Simulation summary

Compound & Symmetry & System & Theory & Result \\
\hline
IPbTeTl & #160 & - & r2SCAN+rVV10 & m$_h$* (ab plane) 0.30 mₑ; c-axis hole mass m$_h$,c 0.48 mₑ \\
BaAu2SnS4 & C2221 & Au on Ba's site, in the growth that favours it most & r2SCAN+rVV10 with HSE06 band edges & defect formation energy of the +1 charge state for E$_F$ at the valence band edge 1.99 eV; defect formation energy of the 0 charge state for E$_F$ at the valence band edge 1.93 eV; defect formation energy of the -1 charge state for E$_F$ at the valence band edge 2.16 eV; defect formation energy of the -2 charge state for E$_F$ at the valence band edge 3.53 eV; defect formation energy of the -3 charge state for E$_F$ at the valence band edge 5.26 eV \\
AgCl$_5$KLa & #15 & - & r2SCAN+rVV10 & density-of-states mass of conduction electrons 27 mₑ; N$_C$ (300 K) 3.6e+21 cm^-3; energy difference between the first and second conduction bands 0.00 eV; valence-band hole effective mass 12 mₑ; density of states effective mass of holes 11 mₑ; VB effective density of states at 300 K 8.7e+20 cm^-3 \\
wurtzite indium arsenide & #186 & Ca on the In site (Ca$_\text{In}$), substituted fraction x = 1/18 & r2SCAN & a-axis length 4.328 angstrom; unit-cell edge length c 7.112 angstrom; doped-site bond distance d$_{avg}$, averaged over the 4 nearest neighbours 2.807 angstrom; relative variation of the volume per atom 1.278 % \\
Mn$_2$TaV & #51 & - & r2SCAN & absorptive part of the interband relative permittivity at 3 eV 25; absorptive part of the interband relative permittivity at 5 eV 14 \\
Ba$_4$Mn$_2$O$_7$ & #64 & 600 K & r2SCAN+U & κ$_L$ ∥ a (within one 100 nm grain) 1.7 W/m-K; κ$_L$ ∥ b (within one 100 nm grain) 2.1 W/m-K; intragranular κ$_{lat}$ along the c axis (grain size 100 nm) 2.1 W/m-K \\
monoclinic silver orthovanadate & - & r²SCAN-relaxed geometry & r2SCANh & theoretical E$_g$^dir 2.24 eV \\
CaScAlSiO6 & P21/c & at 300 K & r2SCAN & ω at 50% κ$_{ph}$ accumulation 86 cm^-1; ω at 90% κ$_{ph}$ accumulation 241 cm^-1 \\
BiO$_6$SnTa & #163 & - & r2SCAN & ΔE$_{hull}$ 87 meV/atom; atomization energy per atom 5.55 eV atom⁻¹; density ρ 8.15 g/cm^3; heat of formation with spin-orbit effects included -2.089 eV atom⁻¹ \\
MoO$_3$ (molybdenum trioxide) & #63 & conduction electrons & r2SCAN + spin-orbit coupling & absolute Seebeck coefficient S(T = 300 K) at doping level N = 1e+18 cm⁻³ -576 μV/K; absolute Seebeck coefficient S(T = 300 K) at doping level N = 1e+19 cm⁻³ -383 μV/K; absolute Seebeck coefficient S(T = 300 K) at doping level N = 1e+20 cm⁻³ -211 μV/K; absolute Seebeck coefficient S(T = 300 K) at doping level N = 1e+21 cm⁻³ -56 μV/K \\
IrLa$_8$Pt$_2$Rh & #10 & - & r2SCAN & shear modulus μ 9.7 GPa; tensile modulus 25.8 GPa; lateral contraction ratio ν 0.34; density ρ 7.49 g/cm^3; K 13.6 GPa; A$_U$ 10 \\
Ga$_6$InP$_7$ & #160 & - & PET-OMAD-S (machine-learned potential) & bulk modulus K 76 GPa \\